Computed values

Crystal & Case & Theory & Remark & Change in the conduction-band Schottky barrier with dopant segregation (doped − undoped) [eV] \\
\hline
Al in place of Si at the interface of CoSi2(110) on Si(110) & 1.59×10¹⁴ per cm² & HSE06 hybrid DFT & an idealized interface; the same calculation in r2SCAN failed its lab check & 0.04 \\